r2SCAN predicts that Gd2Sc2Ga2O [I4/mmm] has a nearest neighbours (Sc–O) of 2.15 Å, a nearest neighbours (Gd–O) of 2.65 Å and a nearest neighbours (Sc–Ga) of 2.92 Å.